First-principles data

Q: What does rVV10 give for a two-dimensional crystal of rhombohedral Sn3S4Se2 in No. 146 (1 layer)?
A: The cleaving energy is 0.4 J m⁻².

Q: What does LDA give for a sheet of TiSbSe4 in C2/m (3 layers) (remark: doubtful)?
A: The cleaving energy is 0.3 J m⁻².

Q: What does r²SCAN+D3(BJ) give for a two-dimensional crystal of triclinic ZrS2Br2 in No. 2 (2 layers)?
A: The cleaving energy is 0.2 J m⁻².